- potassium magnesium selenide K2MgSe2 [Ibam]: r²SCAN+rVV10 cell volume 606.4 Å³, number of atoms in the cell 20
- CuPt-ordered GaAlAs2 [R3m]: HSE06+D3 cell volume (hexagonal axes) 265.1 Å³, number of formula units Z 3
- aluminum indium gallium oxide Al2InGaO6 [R3]: PBEsol cell volume (hexagonal axes, 30 atoms) 291.3 Å³
- RhCu2Al4 intermetallic [Cmmm]: HSE06 cell volume 201.1 Å³, number of atoms in the cell 14, volume per atom 14.36 Å³